DFT results

LDA+SOC predicts that a freestanding sheet of InBi$_{2}$Se$_{4}$ (indium bismuth selenide) [R$\bar{3}$m, No. 166] (thickness of 2 layers) has a cleaving energy of 0.4 J m⁻².